Computed values

At the PET-OMat-S+D3(BJ) (machine-learned potential) level, SbAsSSe2 [C2/m] shows a volume of the unit cell of 476.6 Å³ and a number of formula units Z of 4. At the PBE+U level, MoCo$_{2}$Sr$_{5}$O$_{10}$ [I4/mmm, tetragonal] shows a volume of the unit cell (36 atoms) of 513.4 Å³. At the DFT (PBE) level, Al$_{2}$InP$_{3}$ [P3m1, trigonal] shows a volume of the unit cell of 135.8 Å³ and a number of atoms in the cell of 6. According to DFT (PBEsol), BaSrCdPBi [Cmc21] has a volume of the unit cell of 629.1 Å³ and a number of atoms in the cell of 20. According to r²SCAN+rVV10, InCdSrCl$_{5}$ [C2/c, monoclinic] has a volume of the unit cell of 1009 Å³ and a number of atoms in the cell of 32. According to r²SCAN+rVV10, IrTe$_{6}$Cl$_{3}$ [R-3c, rhombohedral] has a volume of the unit cell (hexagonal axes, Z = 6) of 1748 Å³. At the DFT (r2SCAN) level, TiFeNi6 [P4/mmm] shows a volume of the unit cell of 89.04 Å³ and a number of atoms in the cell of 8. At the DFT-LDA level, Ag$_{3}$SO$_{4}$F [P-43m, cubic] shows a volume of the unit cell (Z = 1) of 116.3 Å³.